Calculated properties

According to PET-MAD-S 1.6 (machine-learned potential), C40 TiSi2 in P6222 has a unit-cell volume (9 atoms) of 124.7 Å³ and a volume per atom of 13.85 Å³. According to DFT (r2SCAN), Li3CaMnN3 (lithium calcium manganese nitride) in R-3 has a unit-cell volume (hexagonal axes) of 517.4 Å³ and a number of formula units Z of 6. At the revTPSS level, rhombohedral tetraaluminium tricarbide shows a unit-cell volume (hexagonal axes) of 241.7 Å³, a number of formula units Z of 3 and a volume per atom of 11.51 Å³. At the DFT (PBEsol) level, ScCN in C2/m shows a unit-cell volume of 136.0 Å³, a number of formula units Z of 4 and a volume per atom of 11.33 Å³. According to r²SCAN+rVV10, Ge1 Sb2 Se7 in P21/c has a unit-cell volume (40 atoms) of 1146 Å³ and a volume per atom of 28.66 Å³. According to PET-OMat-S (machine-learned potential), Mg4CuZn intermetallic in I422 has a unit-cell volume (12 atoms) of 226.8 Å³. According to TM, Pd3PtS4 (palladium platinum sulfide) in Fmmm has a unit-cell volume (32 atoms) of 591.6 Å³ and a volume per atom of 18.49 Å³. At the DFT (r2SCAN) level, Co6AuP4 (cobalt gold phosphide) in P-6m2 shows a unit-cell volume of 123.4 Å³ and a number of formula units Z of 1.